DFT results

1. Zn$_{2}$Hg$_{3}$MgS$_{2}$Se$_{4}$ (P1): r2SCAN+D4 unit cell volume (Z = 1) 299.9 Å³, volume per atom 24.99 Å³